DFT results

formula; space group; theory; net magnetic moment [μB per formula unit]
Be4Ge5Sb6Se; F-43m; HSEsol; 0.00